{"formula": "V2Te3", "sg": "R-3c", "xc": "r2SCAN with spin–orbit coupling", "V orbital magnetic moment (spin quantization axis along c) [μ_B]": -0.035, "m_L(V) with spins along the a direction [μ_B]": -0.035}
{"formula": "TaWC", "sg": "P3m1", "xc": "the Boltzmann equation for a metal (r2SCAN, scaled by Ziman's formula, with PBEsol's spin-orbit correction)", "phonon-limited resistivity at 77 K from the Ziman formula (r2SCAN, including any spin-orbit correction) [μΩ·cm]": 1.73}
{"formula": "NaInW2O8", "sg": "P2/c", "case": "electrons", "xc": "HSE06 with spin–orbit coupling", "remark": "The electrons are so heavy that they may hop rather than move in bands, which the calculation assumes", "maximum power factor per unit relaxation time (PF/τ) at 300 K [×10¹⁰ W/(m K² s)]": 13, "maximum power factor per unit relaxation time (PF/τ) at 600 K [×10¹⁰ W/(m K² s)]": 16, "maximum power factor per unit relaxation time (PF/τ) at 900 K [×10¹⁰ W/(m K² s)]": 16}
{"formula": "tetragonal TlInTe2", "sg": "I4/mcm", "xc": "r2SCAN+rVV10", "mean Bader charge on thallium atoms [e]": 0.50, "mean Bader charge on indium atoms [e]": 0.82, "mean Bader charge on tellurium atoms [e]": -0.66}
{"formula": "ordered Zr0.5Ti0.5N", "sg": "P4mm", "xc": "HSE06", "DOS within ~0.4 eV of E_F [states/eV per atom]": 0.315}
{"formula": "ordered Ba0.5Ca0.5As", "sg": "P-6m2", "xc": "r2SCAN", "r²SCAN bandgap excluding SOC [eV]": 0.22}
{"formula": "Zn6GaAl5", "sg": "Cmmm", "xc": "r2SCAN", "zinc 3d density of states at the Fermi energy per eV per zinc atom": 0.013, "gallium 4s density of states at the Fermi energy per eV per gallium atom": 0.096, "gallium 4p density of states at the Fermi energy per eV per gallium atom": 0.27, "aluminum 3p density of states at the Fermi energy per eV per aluminum atom": 0.28}
{"formula": "Ca7YPd8", "sg": "Pm-3m", "xc": "PBEsol", "e-ph-limited resistivity at 300 K, minimised over current direction [μΩ·cm]": 9.20, "electrical resistivity anisotropy ratio (max/min)": 1.00, "phonon-limited electrical resistivity at 77 K from the Ziman formula [μΩ·cm]": 2.05, "phonon-limited (1/ρ)(dρ/dT) at T = 300 K [% per K]": 0.341, "Drude scattering time τ at 300 K [fs]": 29.4, "PBEsol plasma energy [eV]": 4.25}
{"formula": "DyAuGe", "sg": "P63mc", "case": "mobile electrons", "xc": "r2SCAN with spin–orbit coupling", "remark": "The undoped crystal's own electrons and holes change the coefficient by 10 μV/K or more up to 10²¹ per cm³ at 300 K, up to 10²¹ at 600 K and up to 10²¹ at 900 K, and the second set's often at heavier doping and lower temperature too. Those values hang on the overlap, and on giving electrons and holes the same relaxation time. r2SCAN can close a real gap. In the DFT code and without spin-orbit coupling, HSE06 gives these bands no gap", "absolute Seebeck coefficient S(T = 600 K) at doping level N = 1e+18 cm⁻³ [uV/K]": -27, "absolute Seebeck coefficient S(T = 600 K) at doping level N = 1e+19 cm⁻³ [uV/K]": -28, "absolute Seebeck coefficient S(T = 600 K) at doping level N = 1e+20 cm⁻³ [uV/K]": -41, "absolute Seebeck coefficient S(T = 600 K) at doping level N = 1e+21 cm⁻³ [uV/K]": -87}
{"formula": "CdCrF6", "sg": "R-3", "xc": "r2SCAN+U", "nearest-neighbour bond length d(Cr–F) [Å]": 1.83, "nearest-neighbour bond length d(Cd–F) [Å]": 2.23}
{"formula": "NbCo2B", "sg": "P21/c", "xc": "PBEsol", "formation energy [eV per atom]": -0.51}
{"formula": "RbMoBr3Cl3", "sg": "Cm", "xc": "r2SCAN+U+rVV10", "n(Rb 4p) per atom summed over filled states": 6.0, "mean energy of the filled rubidium 4p states measured from the valence band edge [eV]": -9.14, "n(Mo 4d) per atom summed over filled states": 4.5, "n(Br 4p) per atom summed over filled states": 5.3, "mean energy of the filled bromine 4p states measured from the valence band edge [eV]": -1.50, "n(Cl 3p) per atom summed over filled states": 5.4}
{"formula": "VSBr", "sg": "I-4m2", "xc": "r2SCAN", "remark": "the magnetic order is undecided", "largest atomic magnetic moment [μ_B]": 1.73, "saturation magnetization [T]": 0.00}
{"formula": "ZnMnO3", "sg": "Pnma", "xc": "r2SCAN+U", "nearest-neighbour bond length d(Mn–O) [Å]": 1.88, "nearest-neighbour bond length d(Zn–O) [Å]": 2.01}
{"formula": "ordered Sc0.5In0.5N", "sg": "R3m", "case": "+1.5% [0001] uniaxial strain", "xc": "r2SCAN", "a-axis length [Å]": 3.493, "c lattice constant [Å]": 17.24, "theoretical density [g/cc]": 5.135, "nearest-neighbor distance averaged over all atoms [Å]": 2.126, "smallest first-neighbour distance of scandium [Å]": 2.107, "maximum first-shell Sc–neighbour separation r_max [Å]": 2.120}
{"formula": "FeBi2HfO6", "sg": "P21/c", "case": "(010) face, 12.0 Å slab", "xc": "PBEsol+DMFT", "highest long-lived on-site d-electron moment in the paramagnetic (PM) phase [μ_B]": 3.845, "largest equal-time local magnetic moment of any d shell [μ_B]": 3.874}
{"formula": "CsCdZnCl5", "sg": "C2/c", "xc": "r2SCAN+rVV10", "E_hull [meV atom⁻¹]": 36, "atomisation energy per atom [eV per atom]": 2.96, "theoretical density [g/cc]": 3.51}
{"formula": "Y4Zr3O12", "sg": "P-1", "case": "F incorporated on the O sublattice, 2i site at (0.31, 0.07, 0.94), under the growth conditions most favorable for the defect", "xc": "r2SCAN with HSE06 band edges", "defect formation energy with E_F halfway between the VBM and CBM [eV]": -1.09}
{"formula": "Ge4S2SeTe", "sg": "Cm", "case": "under 1 GPa", "xc": "r2SCAN", "wavenumber of the lowest-lying optical phonon at the Brillouin zone centre (negative if imaginary) [cm-1]": 57.61}
{"formula": "Pd3Au", "sg": "Imm2", "xc": "r2SCAN", "mean Bader charge on palladium atoms [e]": 0.04, "mean Bader charge on gold atoms [e]": -0.11}
{"formula": "PdRuBr6", "sg": "C2/m", "xc": "r2SCAN+rVV10", "atomic volume [Å³/atom]": 27.2}
{"formula": "KErTe2", "sg": "R-3m", "case": "at 300 K", "xc": "r2SCAN+rVV10", "cubic-to-harmonic force ratio in percent at classical thermal displacements": 22, "Γ_4ph as a percentage of Γ_total for heat-carrying phonons": 12, "coherences' conductivity κ_C as a percentage of total lattice thermal conductivity": 3}
{"formula": "Zr2AlSi", "sg": "P21/m", "xc": "r2SCAN", "stiffness coefficient c46 [GPa]": 27.5}
{"formula": "SrCoNpO5", "sg": "C2/c", "xc": "r2SCAN+U", "effective mass of electrons [m_0]": 2.50}